Simulation summary

With r2SCAN, we obtain for Sc6Rh5Ir (Cmmm) a formation energy of -1.08 eV/atom.
Calculations on Pm on Hf's site in beta-HfMo2O8 (C2/c) with r2SCAN with HSE06 band edges yield a zero phonon line (electron capture at charge 0) of 3.37 eV, a relaxation energy (electron capture at charge 0) of 1.20 eV, a mean phonon energy (electron capture at charge 0) of 62 meV, a lower bound on the Huang Rhys factor (electron capture at charge 0) of 19.2, a classical barrier to nonradiative capture (electron capture at charge 0) of 0.98 eV and an emission peak if radiative (electron capture at charge 0) of 2.17 eV.
With PBEsol, we obtain for n-butane (C4H10) a theoretical band gap of 6.77 eV.
Calculations on HfCo2Au (P4/mmm) with r2SCAN yield a permittivity at 633 nm (ε1) of 15 and a permittivity at 633 nm (ε2) of 35.
Calculations on YIr2Si (I4_1/amd) with r2SCAN yield a colour CIELAB (L*) of 77, a colour CIELAB (a*) of 1, a colour CIELAB (b*) of -1 and a colour CIELAB (C*) of 2.
Calculations on Ti3VN4 (Pm-3m) with r2SCAN yield a magnetic moment of 0.00 μB/atom.
With r2SCAN, we obtain for Eu3Rh4Al12 (P6_3/mmc) a field gradient Vzz (Eu) of 14.6 ×10²¹ V/m², a field gradient's asymmetry (Eu) of 0.16, a quadrupole coupling size (Eu) of 319 MHz and a highest NQR line (Eu) of 95.1 MHz.
Calculations on MgAu4 (Imma) with r2SCAN yield a plasma frequency of 6.73 eV, a rms Fermi velocity of 10.4 ×10⁵ m/s, a resistivity times mean free path of 12.2 ×10⁻¹⁶ Ω m², a lowest plasma frequency of 6.19 eV, a highest plasma frequency of 7.50 eV and a resistivity times mean free path along best axis of 10.4 ×10⁻¹⁶ Ω m².
With r2SCAN, we obtain for Rb2Sb2OSe3 (P1) (remark: doubtful) an electron effective mass of 0.91 m_e.
Calculations on SbOF3 (P-1) with r2SCAN+rVV10 yield an elastic constant (C45) of -2.1 GPa, an elastic constant (C46) of -0.1 GPa and an elastic constant (C56) of 3.1 GPa.
With r2SCAN, we obtain for ScZrAu2Ga2 (P-6m2) a formation energy of -0.72 eV/atom.
With r2SCAN, we obtain for marcasite ferrous disulfide (T = 600 K) a cubic forces at classical thermal displacements percent of harmonic of 14, a four phonon percent of heat carrying phonons scattering of 14 and a tunnelling percent of conductivity of 1.
With r2SCAN+rVV10, we obtain for (ZnO)0.69(WO3)0.19(SnO2)0.12 glass (remark: a learned potential made the glass; this method failed its lab check; its conductivities tend to be low) a Allen-Feldman thermal conductivity (100 K) of 0.412 W/(m K), a Allen-Feldman thermal conductivity (150 K) of 0.525 W/(m K), a Allen-Feldman thermal conductivity (200 K) of 0.599 W/(m K), a Allen-Feldman thermal conductivity (250 K) of 0.649 W/(m K), a Allen-Feldman thermal conductivity (400 K) of 0.728 W/(m K) and a Allen-Feldman thermal conductivity (500 K) of 0.753 W/(m K).
Calculations on MgPt2In (P4/mmm) with r2SCAN yield an interband ε2 (3 eV) of 13 and an interband ε2 (5 eV) of 6.3.
Calculations on CuTa2Se5 (P21/m) (no spin) with r2SCAN+rVV10 yield a theoretical band gap of 0.00 eV.
With HSE06, we obtain for W on Zr's site in amorphous ZrSiO4 (remark: this method missed its lab check; a learned potential made the glass) a standard deviation over sites of the vertical level above valence band (charge +2 to +1) of 0.49 eV, a standard deviation over sites of the vertical level above valence band (charge +1 to +2) of 0.38 eV, a standard deviation over sites of the vertical level above valence band (charge +1 to 0) of 0.30 eV, a standard deviation over sites of the vertical level above valence band (charge 0 to +1) of 0.24 eV and a standard deviation over sites of the vertical level above valence band (charge -1 to 0) of 0.60 eV.
With r2SCAN with spin–orbit coupling, we obtain for SrCrMnP2 (I-4m2) an orbital moments (spins along c, Cr) of -0.017 μB.
With r2SCAN shifted to the HSE06 gap, we obtain for SbO(PO4) (P2_12_12_1) an onset of direct absorption at 1 per μm of 5.26 eV, a theoretical onset above band gap of 0.61 eV, an onset of direct absorption at 10 per μm of 6.14 eV, a direct absorption at 589 nm of 0.00 per μm and an efficiency of an ideal solar cell 0.5 μm thick by direct absorption of 0.0 %.
Calculations on Fd-3m NdPt2(110) on P3121 GeO2(10-10), fit 2 with r2SCAN+rVV10 yield a shortest distance across of 2.10 Å.
With PBEsol, we obtain for Cu4Zn3Al (I4/mmm) a volume of 12.4 Å³/atom.
With r2SCAN, we obtain for Ca3Ir2As4 (C2/m) an interband ε2 (3 eV) of 9.2 and an interband ε2 (5 eV) of 7.4.
Calculations on Tb on the Nd site (Tb_Nd) in NdEr3S6 (P2_1/m) with HSE06 (remark: 4f levels left out) yield a transition level above valence band (+2/0) of 0.10 eV and a transition level below conduction band (+2/0) of 1.70 eV.
With HSE06, we obtain for margarosanite (Ca2PbSi3O9) a theoretical least direct gap of 5.78 eV, a theoretical band gap with spin-orbit coupling of 5.44 eV and a theoretical least direct gap with spin-orbit coupling of 5.44 eV.
Calculations on glassy Fe73B27 (at.%) with r2SCAN (remark: a learned potential made the glass) yield a density of 7.219 g/cm³, a mean coordination of 11.995, a mean bond length of 2.426 Å and a formation energy of -0.013 eV/atom.